Calculated properties

AlMg11Y (No. 12); r2SCAN; density of states at the Fermi level 0.35 per eV per atom
Li7CN2 (No. 123); r2SCAN; D_calc 1.02 g/cm³; E_coh per atom 3.13 eV per atom; DOS at the Fermi level 0.194 per eV per atom
Ni2SiO5 (No. 2); r²SCAN+U; atomic volume 11.5 Å³/atom
SnCuTe2 (No. 10); r²SCAN+rVV10; unscreened Drude plasma energy 2.60 eV; lowest bare plasma energy over all polarisations 2.04 eV; lowest bulk plasmon energy 14.88 eV; fraction of incident sunlight absorbed by an opaque specimen 54 %; VLT (10 nm film) 25 %; spectral extent of optical hyperbolicity 0.00 eV
Pt4Mg4Sc5 (No. 87); r2SCAN; shear elastic modulus 22.3 GPa; modulus of elasticity 61.8 GPa; Poisson's ratio 0.39; D_calc 7.26 g/cm³; bulk modulus 91.5 GPa; universal anisotropy index A^U 1.4
Pd8PtAs2 (C2/m); r2SCAN; DOS at the Fermi level (SOC included) 0.62 per eV per atom
FeMnSrC2 (No. 119); r2SCAN; ħω_p 1.99 eV; √⟨v_F²⟩ 3.15 ×10⁵ m/s; figure of merit ρ0λ 42.4 ×10⁻¹⁶ Ω m²; smallest intraband plasma frequency 1.30 eV; ħω_p (max) 2.26 eV; resistivity–mean free path product along the best axis 33.6 ×10⁻¹⁶ Ω m²
CaLaAl2Si2 (P-3m1); PBEsol; lowest optical phonon frequency at Γ (imaginary shown as negative) 77.32 cm-1; phonon-limited in-plane resistivity ρab at 300 K 44.31 μΩ-cm; c-axis electron-phonon resistivity at 300 K 74.41 μΩ-cm; electron-phonon coupling parameter 0.583; electron mean free path (EMFP) at 300 K 4.318 nm
YScN2 (R-3m); r2SCAN; root-mean-square displacement of Y along one axis at 298 K 0.055 Å; root-mean-square displacement of Sc along one axis at 298 K 0.064 Å; root-mean-square displacement of N along one axis at 298 K 0.067 Å
Cs2K2TiTe4 (C222); LDA; calculated minimum direct band gap 1.545 eV
Ag3InAs2O8 (No. 12); HSE06; calculated band gap 2.03 eV
SnPd9Ti2 (No. 123); r2SCAN; ε2^inter(3 eV) 21; ε2^inter(5 eV) 6.3
Zr2Hf2Mg3 (No. 65); r2SCAN; spectral extent of optical hyperbolicity 0.00 eV; average interband contribution to Im(ε) in the 800–2500 nm range 46
W2Sc2C3 (No. 12); r2SCAN; reflectance (λ = 450 nm) 44 %; reflectance (λ = 550 nm) 48 %; reflectance (λ = 633 nm) 46 %; reflectance (λ = 650 nm) 46 %
GaGeF7 (Imma); r²SCAN+rVV10; D_calc 4.05 g/cm³; energy above the lowest-energy combination of other phases 1 meV per atom; E_coh per atom 4.22 eV per atom
HgGeSe(100) surface (No. 11), d_slab = 7.9 Å; HISS+SOC; calculated minimum direct band gap 1.155 eV